formula, symmetry, method, E_form [eV per atom]
ZrV2O5, Cmcm, r²SCAN+U, -2.7